{"formula": "monoclinic SnI2·3H2O", "sg": "C2", "xc": "rev-vdW-DF2", "density [g/cm³]": 3.12}
{"formula": "hexagonal Mg6PtCd2", "sg": "P-62m", "xc": "DFT-r2SCAN", "density [g/cm³]": 5.13, "energy above competing phases [meV/atom]": 18, "cohesive energy [eV/atom]": 2.32, "states at Fermi level [per eV per atom]": 0.35}
{"formula": "orthorhombic GaZrF7", "sg": "Cmme", "xc": "DFT-r2SCAN", "density [g/cm³]": 4.54, "energy above competing phases [meV/atom]": 28, "cohesive energy [eV/atom]": 5.14}
{"formula": "rock-salt HfN", "sg": "Fm-3m", "xc": "DFT-PBEsol", "density [g/cm³]": 14.02, "mean distance to the nearest neighbour [Å]": 2.251, "lattice constant a [Å]": 4.502, "mean distance from the Hf site to its 6 nearest neighbours [Å]": 2.251, "experimental value": "density 13.7 g/cm³ (cubic, approximate), a = 4.54 Å (rock-salt)"}
{"formula": "monoclinic K2Ti6O13", "sg": "Cm", "xc": "r2SCAN+rVV10", "density [g/cm³]": 3.36, "cohesive energy [eV/atom]": 6.46, "experimental value": "K2Ti6O13 (C2/m): density 3.3 g/cm³ (single crystal, 298 K)"}
{"formula": "tetragonal CsNiRhTe2", "sg": "I-4m2", "xc": "DFT-PBE", "density [g/cm³]": 6.47, "energy above competing phases [meV/atom]": 111, "cohesive energy [eV/atom]": 3.60, "states at Fermi level [per eV per atom]": 1.11}
{"formula": "monoclinic Ti2O3", "sg": "C2/c", "xc": "r2SCAN+U", "density [g/cm³]": 4.46, "experimental value": "Ti2O3 (hexagonal, R-3c): density 4.6 g/cm³ (theoretical density)"}
{"formula": "LiMgH3", "sg": "R32", "xc": "DFT-r2SCAN", "density [g/cm³]": 1.20, "energy above competing phases [meV/atom]": 19, "cohesive energy [eV/atom]": 2.39}
{"formula": "orthorhombic RbCr2SbO6", "sg": "Cmcm", "xc": "r2SCAN+U", "density [g/cm³]": 4.23, "energy above competing phases [meV/atom]": -10}
{"formula": "trigonal LiH6AsO6", "sg": "P31c", "xc": "r2SCAN+rVV10", "density [g/cm³]": 3.09, "cohesive energy [eV/atom]": 3.85}
{"formula": "NiRuBeSi", "sg": "F-43m", "xc": "DFT-r2SCAN", "density [g/cm³]": 7.66, "energy above competing phases [meV/atom]": 11, "cohesive energy [eV/atom]": 5.41, "states at Fermi level [per eV per atom]": 0.40}
{"formula": "SrIn2O4", "sg": "Fd-3m", "xc": "DFT-r2SCAN", "density [g/cm³]": 5.96, "energy above competing phases [meV/atom]": 60, "cohesive energy [eV/atom]": 4.75}
{"formula": "tetragonal Rb2PdH4", "sg": "I4/mmm", "xc": "r2SCAN+rVV10", "density [g/cm³]": 3.24, "energy above competing phases [meV/atom]": -24, "cohesive energy [eV/atom]": 2.54}
{"formula": "orthorhombic CsAgSe", "sg": "Cmcm", "xc": "DFT-PBE", "density [g/cm³]": 4.53, "energy above competing phases [meV/atom]": 17, "cohesive energy [eV/atom]": 2.67}
{"formula": "tetragonal SrHBr", "sg": "P4/nmm", "xc": "r2SCAN+rVV10", "density [g/cm³]": 4.37, "energy above competing phases [meV/atom]": -53, "cohesive energy [eV/atom]": 3.55, "experimental value": "density 4.24 g/cm³ (PbFCl type)"}
{"formula": "tetragonal Mg2ZnWN4", "sg": "I-42m", "xc": "DFT-r2SCAN", "density [g/cm³]": 5.82, "energy above competing phases [meV/atom]": 32, "cohesive energy [eV/atom]": 4.83}
{"formula": "trigonal NiVS2", "sg": "P-3m1", "case": "spin polarisation off", "xc": "DFT-r2SCAN", "density [g/cm³]": 5.41, "cohesive energy [eV/atom]": 4.53, "states at Fermi level [per eV per atom]": 1.097}
{"formula": "monoclinic Nb3F14", "sg": "C2/m", "xc": "DFT-r2SCAN", "density [g/cm³]": 3.82, "energy above competing phases [meV/atom]": 1, "cohesive energy [eV/atom]": 5.17}
{"formula": "ThIrSi", "sg": "P4/nmm", "xc": "DFT-r2SCAN", "density [g/cm³]": 12.32, "energy above competing phases [meV/atom]": 156, "cohesive energy [eV/atom]": 6.86, "states at Fermi level [per eV per atom]": 0.40}
{"formula": "monoclinic LiCrVO3", "sg": "C2/m", "xc": "r2SCAN+U", "density [g/cm³]": 4.81}
{"formula": "CsUTeSe", "sg": "R-3m", "xc": "DFT-PBE", "density [g/cm³]": 6.55, "energy above competing phases [meV/atom]": 11, "cohesive energy [eV/atom]": 4.03, "states at Fermi level [per eV per atom]": 1.00}
{"formula": "tetragonal WRu3Ga2", "sg": "P4/nmm", "xc": "DFT-r2SCAN", "density [g/cm³]": 12.43, "energy above competing phases [meV/atom]": -21, "cohesive energy [eV/atom]": 5.74, "states at Fermi level [per eV per atom]": 0.182}
{"formula": "triclinic MgNbF6", "sg": "P-1", "xc": "DFT-r2SCAN", "density [g/cm³]": 3.43, "cohesive energy [eV/atom]": 5.15}
{"formula": "zinc-blende BeS", "sg": "F-43m", "xc": "DFT-PBEsol", "density [g/cm³]": 2.411, "mean distance to the nearest neighbour [Å]": 2.094, "lattice constant a [Å]": 4.837, "mean distance from the S site to its 4 nearest neighbours [Å]": 2.094, "experimental value": "density 2.36 g/cm³ (ZnS type), a = 4.86 Å (sphalerite, powder)"}